{"formula": "I-42d SiO2(110) on Cm B4C(010)", "xc": "r2SCAN+rVV10", "shortest nearest-neighbour distance across the interface [Å]": 1.38}
{"formula": "SrPdGa3", "sg": "I4mm", "case": "in the SrPdAl3 lattice", "xc": "DFT (PBEsol)", "phonon-limited basal-plane resistivity at 300 K [uOhm cm]": 16.12, "ρph(300 K) along c [uOhm cm]": 20.66, "EPC constant λ": 0.501, "electron mean free path at 300 K [nm]": 7.340}
{"formula": "Lu5Sn3O", "sg": "I4/mcm", "xc": "r2SCAN meta-GGA", "remark": "metallic, and in good metals electrons carry most of the heat", "Pugh ratio (K/G)": 1.49, "compressional wave velocity [km s⁻¹]": 3.84, "speed of sound (transverse waves) [km s⁻¹]": 2.29, "average sound speed v_avg [km s⁻¹]": 2.53, "Debye temperature [K]": 262, "κL,min [W/mK]": 0.57}
{"formula": "CdGa32Al3N36", "sg": "P3", "xc": "r2SCAN meta-GGA", "K0 [GPa]": 194}
{"formula": "MgAg3Zn4", "sg": "Immm", "xc": "r2SCAN meta-GGA", "imaginary dielectric function ε2 (interband only) at 3 eV": 8.1, "imaginary dielectric function ε2 (interband only) at 5 eV": 2.5}
{"formula": "CoAlF5", "sg": "C2/m", "xc": "r2SCAN+U", "⟨q_Bader⟩(Co) [e]": 1.60, "⟨q_Bader⟩(Al) [e]": 2.65, "⟨q_Bader⟩(F) [e]": -0.85}
{"formula": "Zr4Ir12B15", "sg": "P-1", "xc": "r2SCAN meta-GGA", "Zr 4d orbital occupancy per atom": 3.0, "zirconium 4d band centre (filled states only, Fermi level at zero) [eV]": -4.31, "Ir 5d orbital occupancy per atom": 7.8, "iridium 5d band centre (filled states only, Fermi level at zero) [eV]": -4.38, "B 2p orbital occupancy per atom": 2.5, "boron 2p band centre (filled states only, Fermi level at zero) [eV]": -5.47}
{"formula": "CsCeCoS3", "sg": "Cmcm", "xc": "r2SCAN+rVV10", "principal component of the electric field gradient at the cesium site [×10²¹ V/m²]": 6.08, "EFG asymmetry parameter η at the Cs site": 0.94, "Cs quadrupolar coupling constant CQ (absolute value) [MHz]": 0.504, "highest ν_NQR(Cs) [MHz]": 0.098, "principal component of the electric field gradient at the cobalt site [×10²¹ V/m²]": 1.98, "EFG asymmetry parameter η at the Co site": 0.89}
{"formula": "iron diarsenide (FeAs2)", "sg": "Pnnm", "case": "P = 2 GPa", "xc": "r2SCAN meta-GGA", "d_max from Fe to its first coordination shell [Å]": 2.353, "volumetric change [%]": -1.286}
{"formula": "Ba3SrTc2N6", "sg": "P-3m1", "xc": "r2SCAN shifted to the HSE06 gap", "long-wavelength limit of the optical refractive index n∞": 2.33, "ion-clamped dielectric constant": 5.45, "real part of the complex refractive index at 589 nm": 2.48, "static electronic birefringence": 0.160, "optical anisotropy Δn (589 nm)": 0.142, "direct absorption edge (α = 1 μm⁻¹) [eV]": 2.69}
{"formula": "Sr2AgAl3", "sg": "Cm", "xc": "r2SCAN meta-GGA", "mean atomic volume [Å3/atom]": 25}
{"formula": "ordered GaAs0.25P0.75", "sg": "P-43m", "xc": "r2SCAN meta-GGA", "phonon-induced slope of Eg(T) at 300 K without thermal expansion [meV/K]": -0.35, "band gap ZPR at fixed lattice parameters [meV]": -63, "electron-phonon renormalization of the band gap at 300 K (fixed lattice) [meV]": -134}